Calculated properties

TlPF4 in C2 by vdW-DF3-opt2 -> volume of the conventional unit cell 218.2 Å³, number of formula units Z 2, volume per atom 18.19 Å³
LaHfTaO6 in Cm by HSE -> cell volume 230.4 Å³, number of formula units Z 2
CsHBr2 in I4/mcm by HSE -> cell volume 576.7 Å³, number of atoms in the cell 16
Cu2Mg7S8 in P-3m1 by r²SCAN -> unit cell volume 290.2 Å³, number of atoms in the cell 17, volume per atom 17.07 Å³
C15H12N2OS in P-1 by r²SCAN+rVV10 -> unit cell volume 600.2 Å³, number of atoms in the cell 62
CrGeV2O6 in R3 by r²SCAN+rVV10 -> unit-cell volume (hexagonal axes) 294.6 Å³, number of atoms in the cell 30
CsBrF2 in R-3m by SCAN (remark: doubtful: it relaxed to a cell whose proportions differ from the given one's by over 8%) -> cell volume V (hexagonal axes, 12 atoms) 356.8 Å³
AgMgRhH6 in F-43m by mBEEF -> conventional cell volume (Z = 4) 310.0 Å³
LiCd2AlS4 in I-42m by r²SCAN+rVV10+SOC -> volume of the unit cell 355.7 Å³, number of formula units Z 2
rock-salt BP by GFN1-xTB (tight binding) -> volume of the unit cell 84.43 Å³, number of atoms in the cell 8
MgO2 in P-6m2 by r²SCAN -> volume of the unit cell 30.18 Å³, number of atoms in the cell 3
BaPt4Cd in F-43m by r²SCAN-L -> unit-cell volume (Z = 4) 481.6 Å³
Ca2PbSn(SO4)6 in R3 by r²SCANh -> volume of the unit cell (hexagonal axes) 1514 Å³, number of atoms in the cell 102, volume per atom 14.84 Å³
TiNbWCu in Pmmm by GGA-PBEsol -> cell volume 60.85 Å³, number of atoms in the cell 4
YbPt2Si2 in I4/mmm by r²SCAN -> volume of the conventional unit cell (Z = 2) 170.9 Å³, volume per atom 17.09 Å³
ZnGa2S2Te2 in P1 by PET-OMat-S (machine-learned potential) -> unit cell volume 186.0 Å³, number of formula units Z 1